DFT results

When tetragonal AuZr (P4/mmm, #123) is calculated with LDA, the cell volume is 37.16 Å³ and the number of atoms in the cell is 2.
When orthorhombic TiZr2N (Immm, #71) is calculated with PBEsol, the cell volume is 131.6 Å³ and the number of atoms in the cell is 8.